Within DFT (r2SCAN), ZnIn₂As₂Se [Imm2] is found to have a volume of 26.6 Å³/atom.

Within DFT-PBEsol, CaTi3N4 [R-3m] is found to have a volume of 10.2 Å³/atom.